With r2SCAN, we obtain for La2ScP3 in P-3m1, trigonal a wavelength of the reflectance dip of 500 nm and a reflectivity at the dip of 34 %.
Calculations on Mg4Pd2PtAu in R-3m with r2SCAN yield a wavelength of the reflectance dip of 500 nm and a reflectivity at the dip of 55 %.
With r²SCAN+rVV10, we obtain for NiAs-type ScTe in P63/mmc, hexagonal a wavelength of the reflectance dip of 560 nm and a reflectivity at the dip of 22 %.
Calculations on Y2AgAl3 in Fmmm, orthorhombic with r2SCAN yield a wavelength of the reflectance dip of 500 nm and a reflectivity at the dip of 39 %.
With r2SCAN, we obtain for LaAgAsO in P4/nmm a wavelength of the reflectance dip of 730 nm and a reflectivity at the dip of 9 %.
Calculations on LaNiSi in P-6m2, hexagonal with r2SCAN yield a wavelength of the reflectance dip of 430 nm and a reflectivity at the dip of 39 %.
With r2SCAN, we obtain for YNiZn4 in P-6m2, hexagonal a wavelength of the reflectance dip of 430 nm and a reflectivity at the dip of 43 %.
With r2SCAN, we obtain for ZrSiSb in P4/nmm a wavelength of the reflectance dip of 670 nm and a reflectivity at the dip of 44 %.
With r2SCAN, we obtain for SrMgGa2Al in I-4m2, tetragonal a wavelength of the reflectance dip of 460 nm and a reflectivity at the dip of 51 %.
Calculations on ordered HfTa0.5Nb2.5 in I4/mmm, tetragonal with r2SCAN yield a wavelength of the reflectance dip of 520 nm and a reflectivity at the dip of 44 %.
With r2SCAN, we obtain for YMg4Ni2 in P42/mnm, tetragonal a wavelength of the reflectance dip of 620 nm and a reflectivity at the dip of 59 %.
Calculations on Ag3Au2Zn4 in C2/m, monoclinic with r2SCAN yield a wavelength of the reflectance dip of 480 nm and a reflectivity at the dip of 49 %.
Calculations on Sc2Bi in P4/nmm with r2SCAN yield a wavelength of the reflectance dip of 570 nm and a reflectivity at the dip of 36 %.
Calculations on SrNiAl3 in Pnma, orthorhombic with r2SCAN yield a wavelength of the reflectance dip of 510 nm and a reflectivity at the dip of 49 %.
With r2SCAN, we obtain for PdAuZnAl in F-43m, cubic a wavelength of the reflectance dip of 530 nm and a reflectivity at the dip of 18 %.
Calculations on CrMnRhGa in F-43m, cubic with r2SCAN yield a wavelength of the reflectance dip of 460 nm and a reflectivity at the dip of 39 %.
With r2SCAN, we obtain for Sr2NiCu3As4 in P-4m2, tetragonal a wavelength of the reflectance dip of 540 nm and a reflectivity at the dip of 25 %.
With r2SCAN, we obtain for La2Ir4AuAs3 in P-4m2, tetragonal a wavelength of the reflectance dip of 670 nm and a reflectivity at the dip of 46 %.
Calculations on HfCuZn11 in C2/m, monoclinic with r2SCAN yield a wavelength of the reflectance dip of 520 nm and a reflectivity at the dip of 56 %.
With r2SCAN, we obtain for CaCu2ZnSi in Imm2 a wavelength of the reflectance dip of 620 nm and a reflectivity at the dip of 57 %.
With r2SCAN, we obtain for BaAu in Pm-3m, cubic a wavelength of the reflectance dip of 420 nm and a reflectivity at the dip of 9 %.
Calculations on BaMgAg2 in R-3m with r2SCAN yield a wavelength of the reflectance dip of 400 nm and a reflectivity at the dip of 43 %.
With r2SCAN, we obtain for YInSi in Cmcm, orthorhombic a wavelength of the reflectance dip of 420 nm and a reflectivity at the dip of 50 %.
Calculations on BaSrCa2Rh in P4/mmm, tetragonal with r2SCAN yield a wavelength of the reflectance dip of 610 nm and a reflectivity at the dip of 46 %.
Calculations on ZrPt9Sb2 in P4/mmm, tetragonal with r2SCAN yield a wavelength of the reflectance dip of 660 nm and a reflectivity at the dip of 55 %.
Calculations on Mg8PdPt2 in Immm, orthorhombic with r2SCAN yield a wavelength of the reflectance dip of 500 nm and a reflectivity at the dip of 48 %.
Calculations on V2WRu in Fm-3m with r2SCAN yield a wavelength of the reflectance dip of 670 nm and a reflectivity at the dip of 61 %.
With r2SCAN, we obtain for Ca2Ag3Zn in Fmmm, orthorhombic a wavelength of the reflectance dip of 740 nm and a reflectivity at the dip of 60 %.
With r2SCAN, we obtain for MoNiPt in Imm2, orthorhombic a wavelength of the reflectance dip of 600 nm and a reflectivity at the dip of 61 %.
Calculations on MnSn2 in I4/mcm, tetragonal with r2SCAN yield a wavelength of the reflectance dip of 450 nm and a reflectivity at the dip of 61 %.
Calculations on Mg2NiPd in Fm-3m, cubic with r2SCAN yield a wavelength of the reflectance dip of 470 nm and a reflectivity at the dip of 52 %.
With r²SCAN+rVV10, we obtain for SrRu4Bi12 in Im-3, cubic a wavelength of the reflectance dip of 460 nm and a reflectivity at the dip of 56 %.